Within r²SCAN+rVV10, TaTe4Zr (space group P-3m1) is found to have a magnetic moment per formula unit of 0.00 μB.
C16H16CoN2O4 (space group P-1) was studied in r²SCAN+rVV10, where its magnetic moment per formula unit equals 0.00 μB.
Within r2SCAN, MgSb3Sn2 (space group P-3m1) is found to have a magnetic moment per formula unit of 0.00 μB.
Bi2Pd8Sb (space group C2/m) was studied in r2SCAN, where its magnetic moment per formula unit equals 0.00 μB.
Within LDA, Co2Rh (space group Immm) (remark: another spin order may be lower) is found to have a magnetic moment per formula unit of 4.19 μB.
B2K3Nb2O12Ta (space group Cm) was studied in r2SCAN, where its magnetic moment per formula unit equals 0.00 μB.
BNi4O7V (space group P2/m) was studied in HSE06, where its magnetic moment per formula unit equals 0.00 μB.
CsMnO2 (space group I4_1/amd) was studied in r²SCAN+U, where its magnetic moment per formula unit equals 4.0 μB.